Task: estimate the DFT-PBEsol result for Sr2MgGa3 in Cm, #8.
Answer: average volume per atom 24.5 A^3/atom

Q: What does DFT-r2SCAN give for Mg2CuAl in P4mm, #99?
A: The average volume per atom is 17.2 A^3/atom.

Task: estimate the DFT-r2SCAN result for the (001) surface of BaUO4 in Pbcm (ending in half a plane of BaO over O).
Answer: surface energy 0.96 J/m2

Q: What does MACE-MPA-0 (machine-learned potential) give for Sr4TiGeO8 in Cmmm, #65?
A: The wavenumber of the lowest-lying optical phonon at the Brillouin zone centre (negative if imaginary) is 104.0 1/cm.

Task: estimate the DFT-r2SCAN result for RhTaO4 in I4_1md, #109.
Answer: ε_inf 7.58, ionic dielectric constant ε_ion 17.6, RI 2.75, birefringence 0.079, sub-gap reflectivity R 0.218 and electronic polarizability αe 11.0 Å³ per formula unit

Task: estimate the DFT-r2SCAN result for Ti2CrAu in P4/mmm.
Answer: Curie temperature (Tc) 461 K, mean-field critical temperature 709 K and Curie-Weiss temperature θCW 709 K

Task: estimate the DFT-r2SCAN result for Ca4InSi3 in Pmm2.
Answer: imaginary part of the dielectric constant due to interband transitions at 0.5 eV 4.0, imaginary part of the dielectric constant due to interband transitions at 0.75 eV 7.8, imaginary part of the dielectric constant due to interband transitions at 1 eV 11, imaginary part of the dielectric constant due to interband transitions at 1.25 eV 7.8, imaginary part of the dielectric constant due to interband transitions at 1.5 eV 9.6 and imaginary part of the dielectric constant due to interband transitions at 2 eV 13

Task: estimate the r2SCAN+rVV10 result for CsScSe2 in R-3m, #166.
Answer: magnetic moment 0.00 Bohr magnetons per atom

Task: estimate the DFT-HSE06 result for CsLaTl2I6 in R3 (on the lattice of RbLaTl2I6).
Answer: wavenumber of the lowest-lying optical phonon at the Brillouin zone centre (negative if imaginary) 20.74 1/cm

Task: estimate the r2SCAN+U result for Va(O)^{0} in V5W3O20 in P1, #1 (Wyckoff position 1a at (0.41, 0.01, 0.99), O-rich limit).
Answer: formation energy 0.99 eV

Task: estimate the DFT-r2SCAN result for FePd4Cu4 in I4/mmm, #139.
Answer: C11 286 GPa, C12 95.9 GPa, C13 143 GPa, C33 226 GPa, C44 82.0 GPa and C66 27.5 GPa

Task: estimate the DFT-r2SCAN result for MoNi5Zn4 in P4/mmm, #123.
Answer: Ni–Zn nearest-neighbor distance 2.48 angstrom and Mo–Ni nearest-neighbor distance 2.62 angstrom